DFT results

GGA-PBEsol predicts that A15 vanadium-gallium (-1.5% biaxial strain parallel to (001)) has a lowest zone-centre optic mode frequency (negative when imaginary) of 63.91 cm-1.

r²SCAN predicts that PtCrGeO6 [P42nm] has a density-of-states mass of conduction electrons of 9.5 m_0, a N_C (300 K) of 7.3e+20 per cm³, an energy offset of the next same-spin conduction band of 0.00 eV, a ΔE from CBM to opposite-spin CBM of 1.18 eV, an effective mass of holes of 1.4 m_0 and a density-of-states mass m_d* for holes of 2.3 m_0.

r²SCAN gives a dilute Au impurity in Nb3Si2 [P4/mbm] (remark: it replaces Nb; with a chemical potential of -1.0 eV for the replaced atom) a solution enthalpy referenced to the pure solute element of -0.04 eV.

r2SCAN+rVV10 gives C10H8Cl3NOS [P-1] an electron effective mass at 27° from the normal to the bc plane of 1.9 m_0, a m_e* (8° from [1−1−1]) of 3.4 m_0 and a m_e* (10° from [01−1]) of 26 m_0.

r²SCAN gives CaSnB2S6 [R-3] a r2SCAN-calculated gap in the absence of spin-orbit effects of 1.30 eV.

GGA-PBEsol predicts that Au2HgSiS3Se [Cm] has an E_f of -0.20 eV per atom.

r²SCAN gives BaSrLaBiO6 [P-1] a low-frequency dielectric constant of 21.9.

GGA-PBEsol gives Ba2V3O9 [P21] (-1% biaxial strain parallel to (001)) (remark: without LO-TO splitting) a highest Γ-point phonon frequency of 918 cm-1.

r2SCAN+U gives Bi3CoO7 [Ama2] a one-dimensional r.m.s. amplitude of vibration of bismuth atoms at 0 K of 0.030 angstrom, a one-dimensional r.m.s. amplitude of vibration of cobalt atoms at 0 K of 0.035 angstrom and a one-dimensional r.m.s. amplitude of vibration of oxygen atoms at 0 K of 0.058 angstrom.

r²SCAN gives Cd3SnS4 [I-42m] (in the unit cell of Cd3SnSe4) a lowest zone-centre optic mode frequency (negative when imaginary) of 59.29 cm-1, an average electronic part of the relative permittivity of 6.117 and a static refractive index n(0) averaged over directions of 2.473.

r²SCAN gives KTbO2 [R-3m] an E_f of -3.01 eV per atom.

HSE gives C8H11ClCuN2O3S [P-1] a theoretical minimum direct energy gap of 3.83 eV.